r²SCAN run on LaRhIn5 [#123] finished: plasma energy in r2SCAN = 4.74 eV, resistivity at 300 K of a square wire 8 nm wide in r2SCAN = 28.2 μΩ cm, phonon-limited resistivity at 77 K by Ziman's formula in r2SCAN = 2.70 μΩ cm, rise of the phonon-limited resistivity with temperature at 300 K in r2SCAN = 0.35 % per K, Drude lifetime of the electrons at 300 K in r2SCAN = 15.9 fs, ratio of the highest to the lowest resistivity by direction = 1.51